rVV10 gives GaBr2I [P-1] a volume of the unit cell of 276.5 Å³ and a number of atoms in the cell of 8. BLYP gives rhombohedral Al2As2In3P3 [#160] a unit cell volume (hexagonal axes) of 796.0 Å³ and a number of formula units Z of 3. DFT-PBEsol gives monoclinic AlAsInP [#6] a unit cell volume (8 atoms) of 192.7 Å³. DFT (r2SCAN) predicts that trigonal K3O6Se2Tl [#147] has a cell volume V (Z = 1) of 232.9 Å³. r2SCAN+U predicts that orthorhombic KO6ScTi2 [#26] has a unit cell volume of 221.2 Å³ and a number of formula units Z of 2. DFT (LDA) gives tetragonal AlW2 [#140] a unit-cell volume (12 atoms) of 177.6 Å³ and a volume per atom of 14.80 Å³. DFT (r2SCAN) predicts that Li5Pd6Sn [Cmmm] has a conventional cell volume (Z = 2) of 332.2 Å³. r2SCAN+SOC predicts that auricupride (AuCu3) has a conventional cell volume of 51.85 Å³, a number of atoms in the cell of 4 and a volume per atom of 12.96 Å³. DFT (r2SCAN) gives Pd2CuSn [Fm-3m] a cell volume V (16 atoms) of 247.1 Å³. DFT (LDA) predicts that trigonal NiS2 (nickel disulphide) [#164] (remark: doubtful: it relaxed to a cell whose proportions differ from the given one's by over 8%) has a conventional cell volume of 41.75 Å³, a number of formula units Z of 1 and a volume per atom of 13.92 Å³. PET-OMat-S (machine-learned potential) gives trigonal AsHg2I [#156] a unit cell volume of 125.2 Å³, a number of atoms in the cell of 4 and a volume per atom of 31.30 Å³. HSEsol gives Ta2NbWGe2Si6 [I4mm] a unit cell volume (24 atoms) of 344.2 Å³. DFT (r2SCAN) predicts that tetragonal Ge2Ir2Zn [#116] has a unit-cell volume of 310.2 Å³ and a number of atoms in the cell of 20. DFT-PBEsol predicts that monoclinic Cu3In2O6Sc [#12] (remark: doubtful: it relaxed to a cell whose proportions differ from the given one's by over 8%) has a unit cell volume of 321.1 Å³, a number of formula units Z of 2 and a volume per atom of 13.38 Å³. hybrid DFT (HSE06) gives orthorhombic CdMg2S2Te [#36] a cell volume (24 atoms) of 636.6 Å³. DFT (r2SCAN) predicts that orthorhombic La2Pd3Zn5 [#72] has a conventional cell volume of 772.8 Å³ and a number of atoms in the cell of 40.